Formula, Space group, Method, Melting point by a universal potential [K], Heat of fusion by a universal potential [kJ/mol], Change of volume on melting by a universal potential [%], experimental value
tetragonal FeGa3, P42/mnm, "PET-OMat, by thermodynamic integration", 1119, 99.2, 8.9, "melting point 824 °C (CoGa3 type, incongruent (peritectic))"
tetragonal NbPd4Pt4, I4/mmm, "PET-MAD, by thermodynamic integration", 1267, 184.5, 4.7, -
cubic Ho4PdGa12, Im-3m, "PET-OMat, by thermodynamic integration", 1084, 301, 8.2, -
rhombohedral SmPt3Al9, R32, "PET-OMat, by thermodynamic integration", 1342, 290, 2.2, -
hexagonal ScRhP, P-62m, "PET-MAD, by thermodynamic integration", 2109, 111.3, 11.6, -
Ca3Pd3Ga8, Immm, "PET-MAD, by thermodynamic integration", 854, 153, 5.7, -
Hf3Ge, I-4, "PET-MAD, by thermodynamic integration", 2201, 106.8, 3.1, -